When the (101) surface of Y2Sc4Sn3O2 [I4/mmm] (8.5 Å film) is calculated with optB88-vdW (remark: doubtful: it includes the strain energy of another functional's geometry), the E_surf is 1.3 J/m^2. When a NaBa2Ca2B3N6(010) slab [C2/m, monoclinic] is calculated with r2SCAN, the E_surf is 1.0 J/m^2. When the (10-2) surface of MgBe2(PO4)2 [C2/c] is calculated with r2SCAN, the E_surf is 0.6 J/m^2. When a B6TeO12(2-1-13) slab [R-3, rhombohedral] is calculated with r2SCAN, the E_surf is 0.8 J/m^2. When a NiCu2Al6(211) slab [I4/mmm, tetragonal] (spin polarization neglected) is calculated with r2SCAN, the E_surf is 1.6 J/m^2. When the (110) surface of HfZrCu2 [Cm] is calculated with r2SCAN, the E_surf is 1.8 J/m^2. We ran r2SCAN+rVV10 on a NaHoSe2(10-11) slab [R-3m, rhombohedral] (terminated by a half layer of Na over Se) and found that its E_surf is 0.8 J/m^2. When a GdZnGa(10-10) slab [P63/mmc, hexagonal] (terminated by ZnGa over 2 Gd) is calculated with r2SCAN, the E_surf is 1.6 J/m^2. When a NaSrMo2O6(001) slab [P4/mmm, tetragonal] is calculated with r2SCAN+rVV10, the E_surf is 1.4 J/m^2. We ran r2SCAN+rVV10 on a MgHgCd2Se4(001) slab [I-42m, tetragonal] and found that its E_surf is 0.6 J/m^2. When the (100) surface of Pt7AlGe2 [I4/mmm] (6.0 Å film) is calculated with LDA (remark: doubtful: it includes the strain energy of another functional's geometry), the E_surf is 2.1 J/m^2. When the (31-1) surface of Th2HfO6 [P21/c] is calculated with r2SCAN, the E_surf is 0.9 J/m^2. When a NiPt3Si4(001) slab [P21/m, monoclinic] (spin polarization neglected) is calculated with r2SCAN, the E_surf is 1.4 J/m^2. We ran r2SCAN+rVV10 on the (010) surface of Cu2HgSnSe3S [Cm] and found that its E_surf is 0.5 J/m^2. When the (10-1) surface of AgMg26Se26At [Cm] is calculated with r2SCAN, the E_surf is 0.5 J/m^2. When the (10-10) surface of Ba3Fe2PtO9 [P63mc] (ending in half a plane of Ba2Fe2 over O) is calculated with r2SCAN, the E_surf is 1.0 J/m^2.